First-principles data

V2Rh3Pt3 in P-6m2 by r2SCAN => paramagnetic Curie temperature θp 112 K
Sr2AgF6 in Cmce by r2SCAN => paramagnetic Curie temperature θp 1.8 K
RuRhBa2O6 in C2/m by r2SCAN => paramagnetic Curie temperature θp -87 K
ZnCuGe2O6 in C2/c by r²SCAN+U => paramagnetic Curie temperature θp -3.1 K
GdS2 in P2_1/c by r2SCAN => paramagnetic Curie temperature θp -9.9 K
CsCrSe2O8 in P-3 by r2SCAN => paramagnetic Curie temperature θp -3.6 K
TaNiSr4O8 in Cmmm by r²SCAN+U => paramagnetic Curie temperature θp 22 K
IrCaO3 in Cmcm by r2SCAN => paramagnetic Curie temperature θp 199 K
Ni2Ag2F7 in Fd-3m by r2SCAN => paramagnetic Curie temperature θp 250 K
RhMgCa2O6 in P2_1/c by r2SCAN => paramagnetic Curie temperature θp -194 K
MnZr6Cl15 in Im-3m by r2SCAN => paramagnetic Curie temperature θp 156 K
CuCaGe2O6 in P2_1/c by r²SCAN+U => paramagnetic Curie temperature θp -3.9 K
RuAgCaF6 in P4_2nm by r2SCAN => paramagnetic Curie temperature θp -0.14 K
C14 Ni3W2Si by r2SCAN => paramagnetic Curie temperature θp 301 K